Crystal  Space group  Functional  Result
TiRh5As  P4/mmm, No. 123  DFT-r2SCAN  magnitude of the As quadrupole coupling constant 34.8 MHz; highest As NQR frequency 17.4 MHz
Nb2Ni2Au  P4/mbm  DFT-r2SCAN  magnitude of the Ni quadrupole coupling constant 11.1 MHz; highest Ni NQR frequency 5.55 MHz
SrScAsH2  Cmcm, No. 63  DFT-r2SCAN  magnitude of the Sc quadrupole coupling constant 2.43 MHz; highest Sc NQR frequency 0.521 MHz; electric field gradient V_zz at As 4.01 ×10²¹ V/m²; As-site field-gradient asymmetry parameter 0.14; magnitude of the As quadrupole coupling constant 30.1 MHz; highest As NQR frequency 15.1 MHz
ordered Sr0.5Ca0.5Al  Amm2, No. 38  DFT-r2SCAN  magnitude of the Ca quadrupole coupling constant 0.073 MHz; highest Ca NQR frequency 0.015 MHz
Ba2CaO2F2  I4/mmm  DFT-r2SCAN  magnitude of the Ca quadrupole coupling constant 8.44 MHz; highest Ca NQR frequency 1.81 MHz; electric field gradient V_zz at O -4.43 ×10²¹ V/m²; O-site field-gradient asymmetry parameter 0.10; magnitude of the O quadrupole coupling constant 2.74 MHz; highest O NQR frequency 0.821 MHz
europium digermanide  Cmmm, No. 65  DFT-r2SCAN  magnitude of the Ge quadrupole coupling constant 39.0 MHz; highest Ge NQR frequency 6.25 MHz
MgRuGa5  P4/mmm, No. 123  DFT-r2SCAN  magnitude of the Ru quadrupole coupling constant 58.1 MHz; highest Ru NQR frequency 17.4 MHz
Sc2Au2Al  P4/mbm  DFT-r2SCAN  magnitude of the Al quadrupole coupling constant 5.81 MHz; highest Al NQR frequency 1.74 MHz
manganese metagermanate  Pmma, No. 51  r²SCAN+U  magnitude of the Ge quadrupole coupling constant 18.3 MHz; highest Ge NQR frequency 2.98 MHz
BiIn2WO8  Cmmm, No. 65  DFT-r2SCAN  magnitude of the In quadrupole coupling constant 135 MHz; highest In NQR frequency 22.4 MHz; electric field gradient V_zz at W 8.04 ×10²¹ V/m²; W-site field-gradient asymmetry parameter 0.99
KFeHBP2O9  P-1  r²SCAN+U  magnitude of the B quadrupole coupling constant 0.306 MHz; highest B NQR frequency 0.159 MHz
Cu6Zn8Ge  R-3  DFT-r2SCAN  magnitude of the Ge quadrupole coupling constant 67.8 MHz; highest Ge NQR frequency 11.3 MHz
RbCaSbS4  P21/m  r²SCAN+rVV10  magnitude of the Ca quadrupole coupling constant 1.80 MHz; highest Ca NQR frequency 0.356 MHz; electric field gradient V_zz at Sb -2.12 ×10²¹ V/m²; Sb-site field-gradient asymmetry parameter 0.98; magnitude of the Sb quadrupole coupling constant 27.8 MHz; highest Sb NQR frequency 7.39 MHz
Na3Sc3HfO8  R-3m  DFT-r2SCAN  magnitude of the Sc quadrupole coupling constant 15.2 MHz; highest Sc NQR frequency 3.26 MHz; electric field gradient V_zz at Hf 21.2 ×10²¹ V/m²; Hf-site field-gradient asymmetry parameter 0.00; magnitude of the Hf quadrupole coupling constant 1728 MHz; highest Hf NQR frequency 370 MHz
La2MgGe2  P4/mbm, No. 127  DFT-r2SCAN  magnitude of the Mg quadrupole coupling constant 1.27 MHz; highest Mg NQR frequency 0.381 MHz; electric field gradient V_zz at Ge -10.0 ×10²¹ V/m²; Ge-site field-gradient asymmetry parameter 0.85; magnitude of the Ge quadrupole coupling constant 47.5 MHz; highest Ge NQR frequency 7.43 MHz
Ta2NbCo9  R-3m  DFT-r2SCAN  magnitude of the Nb quadrupole coupling constant 14.0 MHz; highest Nb NQR frequency 2.34 MHz
BaLaCuSe3  Pnma, No. 62  r²SCAN+rVV10  magnitude of the La quadrupole coupling constant 16.4 MHz; highest La NQR frequency 3.30 MHz; electric field gradient V_zz at Cu 2.72 ×10²¹ V/m²; Cu-site field-gradient asymmetry parameter 0.05; magnitude of the Cu quadrupole coupling constant 14.4 MHz; highest Cu NQR frequency 7.22 MHz
LaPdCu  P-6m2, No. 187  DFT-r2SCAN  magnitude of the Cu quadrupole coupling constant 32.9 MHz; highest Cu NQR frequency 16.4 MHz
Ti6GaN  R-3, No. 148  DFT-r2SCAN  magnitude of the Ga quadrupole coupling constant 13.0 MHz; highest Ga NQR frequency 6.50 MHz; electric field gradient V_zz at N 0.51 ×10²¹ V/m²; N-site field-gradient asymmetry parameter 0.00; magnitude of the N quadrupole coupling constant 0.254 MHz; highest N NQR frequency 0.190 MHz
LaSc2In2  P4/mbm  DFT-r2SCAN  magnitude of the Sc quadrupole coupling constant 2.52 MHz; highest Sc NQR frequency 0.502 MHz; electric field gradient V_zz at In -11.7 ×10²¹ V/m²; In-site field-gradient asymmetry parameter 0.94; magnitude of the In quadrupole coupling constant 218 MHz; highest In NQR frequency 33.6 MHz
BaYPd2Ga2  P-3m1  DFT-r2SCAN  magnitude of the Pd quadrupole coupling constant 146 MHz; highest Pd NQR frequency 43.9 MHz; electric field gradient V_zz at Ga 12.3 ×10²¹ V/m²; Ga-site field-gradient asymmetry parameter 0.00; magnitude of the Ga quadrupole coupling constant 50.9 MHz; highest Ga NQR frequency 25.5 MHz
Ba2Pt2In  Immm, No. 71  DFT-r2SCAN  magnitude of the In quadrupole coupling constant 190 MHz; highest In NQR frequency 31.0 MHz
ZrTa2Nb3  P4/mmm  DFT-r2SCAN  magnitude of the Ta quadrupole coupling constant 402 MHz; highest Ta NQR frequency 86.1 MHz
Na2Cu2MnS4  C2/m, No. 12  DFT-r2SCAN  magnitude of the Cu quadrupole coupling constant 19.6 MHz; highest Cu NQR frequency 10.8 MHz; electric field gradient V_zz at Mn 1.24 ×10²¹ V/m²; Mn-site field-gradient asymmetry parameter 0.88; magnitude of the Mn quadrupole coupling constant 9.89 MHz; highest Mn NQR frequency 2.67 MHz
Na4LiReO6  C2/m  DFT-r2SCAN  magnitude of the Re quadrupole coupling constant 717 MHz; highest Re NQR frequency 204 MHz
GeICl  Pnma, No. 62  r²SCAN+rVV10  magnitude of the I quadrupole coupling constant 712 MHz; highest I NQR frequency 212 MHz; electric field gradient V_zz at Cl 12.8 ×10²¹ V/m²; Cl-site field-gradient asymmetry parameter 0.13; magnitude of the Cl quadrupole coupling constant 25.3 MHz; highest Cl NQR frequency 12.7 MHz
RbLiYCl5  C2/c, No. 15  r²SCAN+rVV10  magnitude of the Li quadrupole coupling constant 0.033 MHz; highest Li NQR frequency 0.019 MHz; electric field gradient V_zz at Y 2.82 ×10²¹ V/m²; Y-site field-gradient asymmetry parameter 0.37
NaSrAcCl6  P4_2nm, No. 102  r²SCAN+rVV10  magnitude of the Sr quadrupole coupling constant 19.4 MHz; highest Sr NQR frequency 3.17 MHz; electric field gradient V_zz at Ac 15.1 ×10²¹ V/m²; Ac-site field-gradient asymmetry parameter 0.75
HfMoP  P-62m, No. 189  DFT-r2SCAN  magnitude of the Mo quadrupole coupling constant 2.15 MHz; highest Mo NQR frequency 0.633 MHz
HfZr2Ni4Sb4  I-42m, No. 121  DFT-r2SCAN  magnitude of the Zr quadrupole coupling constant 4.31 MHz; highest Zr NQR frequency 1.29 MHz; electric field gradient V_zz at Ni -2.49 ×10²¹ V/m²; Ni-site field-gradient asymmetry parameter 0.11; magnitude of the Ni quadrupole coupling constant 9.75 MHz; highest Ni NQR frequency 4.88 MHz
CuH3IO6·H2O  P2_12_12_1, No. 19  r²SCAN+rVV10  magnitude of the I quadrupole coupling constant 173 MHz; highest I NQR frequency 47.3 MHz
BaNiGa  P2_1/c, No. 14  DFT-r2SCAN  magnitude of the Ni quadrupole coupling constant 15.5 MHz; highest Ni NQR frequency 8.04 MHz; electric field gradient V_zz at Ga -11.6 ×10²¹ V/m²; Ga-site field-gradient asymmetry parameter 0.63; magnitude of the Ga quadrupole coupling constant 48.1 MHz; highest Ga NQR frequency 25.6 MHz